r²SCAN gives Sn$_{2}$Rh$_{4}$La$_{3}$ (C2/m) a principal EFG component V$_{zz}$ at the Sn site of 12.5 ×10²¹ V/m² and a tin electric field gradient (EFG) asymmetry parameter of 0.22.
HSE06 with spin–orbit coupling gives the junction between GaSb$_{0.625}$As$_{0.375}$ and In$_{0.25}$Al$_{0.75}$As$_{0.875}$Sb$_{0.125}$, (001) orientation, at the in-plane lattice constant of InP a conduction band offset (In0.25Al0.75As0.875Sb0.125 relative to GaSb0.625As0.375) of 0.269 eV, a valence band offset (GaSb0.625As0.375 relative to In0.25Al0.75As0.875Sb0.125) of 0.738 eV, a calculated bandgap of GaSb0.625As0.375 of 0.648 eV and a calculated bandgap of In$_{0.25}$Al$_{0.75}$As$_{0.875}$Sb$_{0.125}$ of 1.66 eV.
r²SCAN+rVV10 predicts that Bi$_{3}$GaAu (Ima2) has an unscreened intraband plasma energy of 3.98 eV, a lowest principal unscreened plasma frequency of 2.79 eV, a first (lowest) plasmon energy of 13.19 eV, a plasmonic FOM (−Re ε/Im ε) at 633 nm of 0.56, a fraction of incident sunlight absorbed by an opaque specimen of 27 % and a light transmittance τ$_{v}$ of a 10 nm layer of 17 %.
MACE-MPA-0 (machine-learned potential) gives spinel V$_{2}$MgO$_{4}$ (+2% biaxial strain in the (001) plane) (remark: not the ground state) a minimum optical phonon frequency ω$_{min}$ at the Γ point (imaginary modes negative) of 38.01 1/cm.